Calculated properties

Mo3Au (Fm-3m) / GGA-PBE / average volume per atom: 16.4 A^3/atom
CoAlF6 (R-3), no spin / r²SCAN / average volume per atom: 10.2 A^3/atom
GdIrH6 (F-43m) / HSE / average volume per atom: 10.4 A^3/atom
trigonal Hf3N12Sc2Ti7 (#164) / r²SCAN / average volume per atom: 10.3 A^3/atom